Ca2Ti2SnSiO10 [C2], +2.25% biaxial strain in the (010) plane | r²SCAN+D3(BJ) | volume per atom: 12.6 Å³/atom
In7GaSe8 [R3m], sheet, 1 layer | r²SCAN+rVV10 | cleavage energy: 0.25 J m-2
ZrCuSiAs-type LaZnAsO | r²SCAN+rVV10 | volume per atom: 18.8 Å³/atom
Cs2PbBr4 [C2/m, monoclinic], +2% biaxial strain in the (010) plane | DD-RSH-CAM | calculated E_g^dir: 5.287 eV
CaZn6Ge2 [P4/mmm, tetragonal] | r2SCAN | imaginary dielectric function ε_2 (interband only) at 0.5 eV: 34 | imaginary dielectric function ε_2 (interband only) at 0.75 eV: 24 | imaginary dielectric function ε_2 (interband only) at 1 eV: 27 | imaginary dielectric function ε_2 (interband only) at 1.25 eV: 39 | imaginary dielectric function ε_2 (interband only) at 1.5 eV: 38 | imaginary dielectric function ε_2 (interband only) at 2 eV: 26
In6.25Ga0.75Te10 [R32, rhombohedral], configurationally random alloy | HSE06 | calculated band gap: 1.76 eV
Ag2CdSiS3Se [Cm, monoclinic] | HISS+SOC | calculated band gap: 2.32 eV
Sr8Pd3Pt2 [Cmmm, orthorhombic] | r2SCAN | DOS at the Fermi level: 0.15 per eV per atom
DyCuW2O8 [P-1, triclinic] | r²SCAN with spin–orbit coupling (remark: The undoped crystal's own electrons and holes change the coefficient by 10 μV/K or more up to 10¹⁸ per cm³ at 900 K, and the second set's often at heavier doping and lower temperature too. Those values hang on the gap, and on giving electrons and holes the same relaxation time. r2SCAN usually makes a gap too narrow. In the DFT code and without spin-orbit coupling, HSE06 gives these bands a gap of 2.37 eV) | σ/τ (undoped, best-conducting axis, 600 K): 5.6e-05 ×10¹⁸ per Ω m s | σ/τ (undoped, best-conducting axis, 900 K): 0.0056 ×10¹⁸ per Ω m s | undoped σ/τ along the second-best conducting axis at 600 K: 3.4e-05 ×10¹⁸ per Ω m s | undoped σ/τ along the second-best conducting axis at 900 K: 0.0033 ×10¹⁸ per Ω m s | relaxation-time-normalized conductivity at 600 K (undoped, third-highest principal value): 2e-05 ×10¹⁸ per Ω m s | relaxation-time-normalized conductivity at 900 K (undoped, third-highest principal value): 0.0021 ×10¹⁸ per Ω m s
BiReO4 [Cmcm, orthorhombic] | r2SCAN (remark: metallic, and in good metals electrons carry most of the heat) | ratio of bulk modulus to shear modulus: 2.14 | longitudinal acoustic velocity: 5.02 km/s | shear sound velocity: 2.69 km/s | average speed of sound: 3.01 km/s | Debye temperature T_D: 378 K | amorphous limit of the lattice thermal conductivity: 1.0 W m⁻¹ K⁻¹
Bi2Cu5B4O14 [P-1, triclinic] | r2SCAN | elastic stiffness C24: 7.7 GPa | elastic stiffness C25: -7.9 GPa | elastic stiffness C26: -34.8 GPa | elastic stiffness C34: 0.6 GPa | elastic stiffness C35: -8.5 GPa | elastic stiffness C36: -0.2 GPa
CaNbO3 [R3c, rhombohedral] | r2SCAN | ε′(633 nm): -0.54 | Im(ε) at 633 nm: 0.82
monoclinic fergusonite-type HoNbO4 | r2SCAN | crystallographic density D_x: 7.35 g/cm³ | E_hull (compound itself excluded from the hull): -117 meV atom⁻¹
PtAgCuAl [P4_2/mmc, tetragonal] | SevenNet-0 (machine-learned potential) | wavenumber of the lowest-lying optical phonon at the Brillouin zone centre (negative if imaginary): 60.06 cm^-1
Ga (001) deposited on K2HgO2 (001) | r²SCAN+rVV10 | shortest interfacial contact distance: 1.94 Å | interfacial dipole: 3.08 eV
orthorhombic BeSiN2 [Pna21] | r2SCAN | dimensionless Fröhlich coupling strength for electrons: 0.840 | binding energy of the electron polaron: 109 meV | polaron mass for electrons: 0.57 m0 | hole Fröhlich coupling constant: 1.70 | binding energy of the hole polaron: 223 meV | polaron-renormalised hole mass: 2.9 m0